Computed values

When silicon (Cm) is calculated with r²SCAN, the energy spacing of the two uppermost valence bands is 0.22 eV. When CsRb$_{3}$H$_{4}$Se$_{4}$ (P1) (uniaxially strained by -3% along [100], zero transverse strain) is calculated with PBEsol, the strain-induced change in total energy is 2.741 meV/atom and the uniaxial stress σ (positive in tension) is -1.074 GPa. When a gold atom occupying a silver lattice site in LaPd$_{4}$Ag$_{2}$ (I4/mmm) (1/8 substitution) is calculated with HSE06, the D(E) averaged from about 0.4 eV below to about 0.4 eV above E$_{F}$ is 0.293 states/eV per atom. We ran r²SCAN on ErRh₂B₂C (I4/mmm) and found that its Drude plasma energy ħΩ_p is 4.69 eV, its √⟨v_F²⟩ is 5.53 ×10⁵ m/s, its bulk resistivity × electron mean free path is 13.6 ×10⁻¹⁶ Ω m², its minimum plasma frequency is 4.38 eV, its plasma frequency along the direction where it is highest is 4.83 eV and its ρ × λ (best axis) is 13.0 ×10⁻¹⁶ Ω m². We ran r²SCAN on Ba5PdAg2O (Cmc21) and found that its Bader partial charge averaged over Ba sites is 1.15 e, its Bader partial charge averaged over Pd sites is -1.56 e, its Bader partial charge averaged over Ag sites is -1.36 e and its Bader partial charge averaged over O sites is -1.46 e. When the (112) surface of Mg5SeS4 (I4/mmm) (ending in MgS over MgS, MgS and MgS and, on the other side, ending in MgSe over MgS) is calculated with r²SCAN, the average surface energy is 0.54 J/m^2 and the average isotropic surface stress (positive = tensile) is 1.1 N/m. When hexagonal V$_{2}$AlC(0001)/hexagonal BN(0001), fit 2 is calculated with r2SCAN+rVV10, the shortest nearest-neighbor distance across the interface is 2.13 angstrom and the interface dipole barrier is 1.84 eV. When Pt$_{6}$Zn$_{8}$Al (R-3) is calculated with r²SCAN, the Pt–Zn nearest-neighbor distance is 2.52 angstrom and the Pt–Al nearest-neighbor distance is 2.54 angstrom.